YNiPuO6 [No. 163] / r2SCAN+U / m*_DOS (electrons) 10 m_e / electron effective density of states (Nc) at 300 K 8e+20 per cm³ / energy distance to the next-lowest conduction band with the same spin orientation 0.03 eV / hole effective mass mp* 14 m_e / hole DOS mass mdh 16 m_e / Nv at 300 K 1.6e+21 per cm³
CrN [Immm] / r2SCAN / m*_DOS (electrons) 0.54 m_e / electron effective density of states (Nc) at 300 K 1e+19 per cm³ / energy distance to the next-lowest conduction band with the same spin orientation 0.00 eV / hole effective mass mp* 1.0 m_e / hole DOS mass mdh 2.9 m_e / Nv at 300 K 1.2e+20 per cm³
ordered RbSr0.5Ca0.5F3 [No. 14] / r2SCAN / m*_DOS (electrons) 0.52 m_e / electron effective density of states (Nc) at 300 K 9.4e+18 per cm³ / ΔE to next CB 1.68 eV / hole effective mass mp* 18 m_e / hole DOS mass mdh 29 m_e / Nv at 300 K 4e+21 per cm³
YIn3Br6 [No. 14] / r2SCAN+rVV10 / m*_DOS (electrons) 2.3 m_e / electron effective density of states (Nc) at 300 K 9e+19 per cm³ / ΔE to next CB 0.00 eV / hole effective mass mp* 1.9 m_e / hole DOS mass mdh 4.0 m_e / Nv at 300 K 2e+20 per cm³
C9H12O4 [P-1] / r2SCAN+rVV10 / m*_DOS (electrons) 5.5 m_e / electron effective density of states (Nc) at 300 K 3.2e+20 per cm³ / ΔE to next CB 0.14 eV / hole effective mass mp* 5.5 m_e / hole DOS mass mdh 6.3 m_e / Nv at 300 K 4e+20 per cm³
Tb2Au5F21 [No. 2] / r2SCAN / m*_DOS (electrons) 16 m_e / electron effective density of states (Nc) at 300 K 1.6e+21 per cm³ / ΔE to next CB 0.13 eV / hole effective mass mp* 33 m_e / hole DOS mass mdh 19 m_e / Nv at 300 K 2.1e+21 per cm³
RbCaCdBr5 [C2/c] / r2SCAN+rVV10 / m*_DOS (electrons) 0.43 m_e / electron effective density of states (Nc) at 300 K 7e+18 per cm³ / ΔE to next CB 0.71 eV / hole effective mass mp* 3.2 m_e / hole DOS mass mdh 3.2 m_e / Nv at 300 K 1.4e+20 per cm³
Sr3AsN [C2/m] / r2SCAN+rVV10 / m*_DOS (electrons) 0.21 m_e / electron effective density of states (Nc) at 300 K 2.4e+18 per cm³ / ΔE to next CB 0.98 eV / hole effective mass mp* 0.33 m_e / hole DOS mass mdh 0.37 m_e / Nv at 300 K 5.7e+18 per cm³
TlBaPuCl6 [P-31c] / r2SCAN+rVV10 / m*_DOS (electrons) 15 m_e / electron effective density of states (Nc) at 300 K 1.5e+21 per cm³ / energy distance to the next-lowest conduction band with the same spin orientation 0.00 eV / energy of the opposite-spin conduction band minimum above the CBM 1.61 eV / hole DOS mass mdh 24 m_e / Nv at 300 K 2.9e+21 per cm³
cotunnite-type barium chlorobromide / r2SCAN+rVV10 / m*_DOS (electrons) 0.62 m_e / electron effective density of states (Nc) at 300 K 1.2e+19 per cm³ / ΔE to next CB 0.57 eV / hole effective mass mp* 1.9 m_e / hole DOS mass mdh 2.0 m_e / Nv at 300 K 6.8e+19 per cm³
LiTlDyCl5 [No. 15] / r2SCAN+rVV10 / m*_DOS (electrons) 3.4 m_e / electron effective density of states (Nc) at 300 K 1.6e+20 per cm³ / ΔE to next CB 0.16 eV / hole effective mass mp* 1.4 m_e / hole DOS mass mdh 2.1 m_e / Nv at 300 K 7.4e+19 per cm³
Cs2Rb3UO6 [No. 12] / r2SCAN / m*_DOS (electrons) 3.7 m_e / electron effective density of states (Nc) at 300 K 1.8e+20 per cm³ / energy distance to the next-lowest conduction band with the same spin orientation 2.50 eV / energy of the opposite-spin conduction band minimum above the CBM 2.42 eV / hole effective mass mp* 4.1 m_e / hole DOS mass mdh 5.1 m_e
K2TlGaI4 [No. 10] / r2SCAN+rVV10 / m*_DOS (electrons) 0.54 m_e / electron effective density of states (Nc) at 300 K 1e+19 per cm³ / ΔE to next CB 0.55 eV / hole effective mass mp* 2.9 m_e / hole DOS mass mdh 4.5 m_e / Nv at 300 K 2.4e+20 per cm³
Cs2Te3 [No. 36] / r2SCAN+rVV10 / m*_DOS (electrons) 0.78 m_e / electron effective density of states (Nc) at 300 K 1.7e+19 per cm³ / ΔE to next CB 0.60 eV / hole effective mass mp* 1.6 m_e / hole DOS mass mdh 3.1 m_e / Nv at 300 K 1.4e+20 per cm³
CsCaInBr6 [No. 149] / r2SCAN+rVV10 / m*_DOS (electrons) 0.80 m_e / electron effective density of states (Nc) at 300 K 1.8e+19 per cm³ / ΔE to next CB 2.59 eV / hole effective mass mp* 11 m_e / hole DOS mass mdh 18 m_e / Nv at 300 K 1.8e+21 per cm³
AgHg2AlTe4 [No. 121] / r2SCAN+rVV10 / m*_DOS (electrons) 0.060 m_e / electron effective density of states (Nc) at 300 K 3.7e+17 per cm³ / ΔE to next CB 1.94 eV / hole effective mass mp* 0.64 m_e / hole DOS mass mdh 1.8 m_e / Nv at 300 K 5.9e+19 per cm³